{"compound": "SrAg2Si2", "space_group": "I4/mmm", "system": "(101) surface", "method": "r²SCAN", "surface energy per unit area [J/m^2]": 1.0}
{"compound": "Ca2 In1 N1 Sn1", "space_group": "No. 123", "method": "r²SCAN", "heat of formation [eV atom⁻¹]": -0.7}
{"compound": "F6 In1 P1", "space_group": "No. 148", "method": "r²SCAN", "calculated density [g cm⁻³]": 3.74, "ΔE vs. competing phases [meV/atom]": 31, "energy of cohesion [eV atom⁻¹]": 4.01}
{"compound": "Al1 Ga11 O18", "space_group": "No. 8", "system": "(010)-oriented surface", "method": "r2SCAN+rVV10", "surface energy per unit area [J/m^2]": 2.0}
{"compound": "As1 Cd1 In1 S1", "space_group": "No. 160", "system": "Cd-site Y, under the most favorable growth conditions for the defect", "method": "r2SCAN+rVV10 with HSE06 band edges", "midgap formation energy [eV]": 1.04}
{"compound": "Co3 P2 Yb1", "space_group": "No. 59", "method": "r²SCAN", "D(EF) with spin-orbit interaction [per eV per atom]": 1.04}
{"compound": "Ag1 Br2 Cs1", "space_group": "No. 129", "method": "r2SCAN+rVV10", "elastic stiffness C11 [GPa]": 25.1, "elastic stiffness C12 [GPa]": 22.9, "elastic stiffness C13 [GPa]": 10.2, "elastic stiffness C33 [GPa]": 41.0, "elastic stiffness C44 [GPa]": 3.5, "elastic stiffness C66 [GPa]": 14.5}
{"compound": "Ba2 Ce1 O6 Re1", "space_group": "No. 12", "method": "r2SCAN+U", "magnitude of the Re quadrupole coupling constant [MHz]": 23.3, "max. NQR freq. (Re) [MHz]": 6.84}